Computed values

When MgRh2Zr in P4/mmm, #123 is calculated with DFT-r2SCAN, the energy of formation is -0.83 eV per atom.